[DFT (r2SCAN)] Bi5Al2O12 (C2/m): net magnetization = 0.05 μB/atom